Calculated properties

r2SCAN meta-GGA gives IrSn₂ (No. 225) an unscreened plasma energy ħω_pl of 6.0 eV, a ⟨v_F²⟩^(1/2) of 0.85 ×10⁶ m/s, a density of states at the Fermi level for both spins of 0.41 per eV per atom, a total e–ph coupling constant of 0.48, an electron-phonon coupling parameter for transport of 0.46 and a λtr-weighted median phonon energy of 13 meV. B3PW91 gives SrCaAgSb (No. 216) (remark: doubtful) a computed smallest valence-to-conduction band gap at the same k-point of 0.587 eV. DFT (PBEsol) predicts that CsAgMgTe₂ (No. 119) (+3% uniaxial strain along [100], other dimensions held) (remark: without LO-TO splitting) has a maximum zone-center phonon frequency (no LO-TO splitting) of 247 cm-1. r2SCAN meta-GGA gives BaPd₅Ge₃ (No. 63) a bare intraband plasma frequency ħω_p of 3.16 eV, a smallest principal value of unscreened ħω_p of 2.77 eV, a lowest plasmon energy of 12.15 eV, a −ε1/ε2 at 633 nm of 0.18, a fraction of incident sunlight absorbed by an opaque specimen of 41 % and a VLT (10 nm film) of 29 %. r2SCAN meta-GGA gives Ni₃Pt (No. 62) an elastic constant C44 of 82.3 GPa, an elastic constant C55 of 76.4 GPa and an elastic constant C66 of 81.5 GPa. r2SCAN meta-GGA gives O-terminated diamond(001) covered by ScCu₂Ga a γ_int of -3.44 J m-2. WC gives an AgCu₂Zn₃(1 1 0) slab (No. 123) (6.0 Å film) a computed energy band gap of 0.0 eV. r2SCAN meta-GGA predicts that ScCoB₄ (No. 55) has an elastic constant C44 of 147 GPa, an elastic constant C55 of 157 GPa and an elastic constant C66 of 243 GPa. r2SCAN+rVV10 gives Bi(0001) on TiO2(001) (brookite structure) (remark: this method failed a lab check: a work of adhesion's change between two substrates) a reversible work per unit area to separate the interface into two free surfaces of 0.33 J m-2, a work of adhesion (capped at twice the metal surface energy) of 0.33 J m-2 and a Young's contact angle of 86 °. r2SCAN+rVV10 predicts that a LiTaO₃(112̄0) [R3c]/TiN(100) [Fm3̄m] stack (remark: this method missed its lab check) has a bulk static dielectric constant of the film material along the film normal of 37.6 and a bulk ε∞,zz of the film material (z along the film normal) of 4.67. r2SCAN + SOC gives holes in Nb₃TeCl₇ (No. 164) (remark: The undoped crystal's own electrons and holes change the coefficient by 10 μV/K or more up to 10¹⁸ per cm³ at 600 K and up to 10²⁰ at 900 K, and the second set's often at heavier doping and lower temperature too. Those values, of which some even have their sign reversed, hang on the gap, and on giving electrons and holes the same relaxation time. r2SCAN usually makes a gap too narrow. HSE06 gives these bands a gap of 1.57 eV; The holes are so heavy that they may hop rather than move in bands, which the calculation assumes) a S (900 K, doping 1e+18 cm⁻³) of -129 μV/K, a S (900 K, doping 1e+20 cm⁻³) of 360 μV/K and a S (900 K, doping 1e+21 cm⁻³) of 175 μV/K. r2SCAN + SOC predicts that electrons in Li₂SrTa₂O₇ (No. 139) has a S (900 K, doping 1e+18 cm⁻³) of -618 μV/K, a S (900 K, doping 1e+19 cm⁻³) of -420 μV/K, a S (900 K, doping 1e+20 cm⁻³) of -227 μV/K and a S (900 K, doping 1e+21 cm⁻³) of -63 μV/K.